Fe3Pt2PdNi6 [Pmm2], at 7.5 GPa | DFT-PBEsol | maximum first-shell Pt–neighbour separation r_max 2.644 angstrom | relative volume change -3.053 %